DFT results

Within r²SCAN, BaCr$_2$Se$_2$ [I4/mmm, no. 139] is found to have a unit cell volume (Z = 2) of 232.6 Å³. Within r²SCAN, Cs$_2$BaHgSiTe$_5$ [Pnma, no. 62] is found to have a unit cell volume of 1645 Å³ and a number of formula units Z of 4. ADP (NH$_6$PO$_4$) [I$\bar{4}$2d, no. 122] was studied in r²SCAN, where its unit cell volume equals 414.7 Å³ and its number of atoms in the cell equals 48. Within PET-OMAD-S (machine-learned potential), SrAgI5Br [P1] is found to have a unit cell volume of 321.5 Å³ and a number of atoms in the cell of 8.